First-principles data

NiGaAl$_{2}$ (space group Pnma); DFT (r2SCAN); bulk modulus K 120 GPa
Ba$_{3}$CaBi$_{2}$O$_{9}$ (space group P-3m1); DFT (r2SCAN); bulk modulus K 111 GPa
YZnSn (space group P63/mmc); DFT (r2SCAN); bulk modulus K 71 GPa
NbRh$_{2}$Pt (space group P4/mmm); DFT (r2SCAN); bulk modulus K 276 GPa
LaO(OH) (space group P21/m); DFT (r2SCAN); bulk modulus K 91 GPa
Pt$_{3}$Au (space group R-3m); DFT (r2SCAN); bulk modulus K 238 GPa
MnFe$_{4}$Co$_{3}$ (space group Pmm2); MEAM (force field); bulk modulus K 203 GPa